First-principles data

AcTaO₄ (Cmc2₁) was studied in r2SCAN, where its net magnetization equals 0.0 μ_B/atom.
The (001) surface of CrMn₃NiSb₄ (Pm) was studied in RPBE, where its carbon adsorption energy calculated with the RPBE functional equals 3.16 eV, its ΔE_ads(CO) at the RPBE level equals -1.06 eV and its relative adsorption energy Ead(C) − Ead(CO) at the RPBE level equals 4.22 eV.
Within PBEsol, D022 tantalum trialuminide (at 3 GPa) is found to have a ρ × λ parallel to the c axis of 42.79 10⁻¹⁶ Ω m² and an average Fermi velocity of 3.560 10⁵ m/s.
CaSn(AsO4)2 (C2/m) was studied in r2SCAN, where its calculated EP at the smallest direct gap equals 0.44 eV.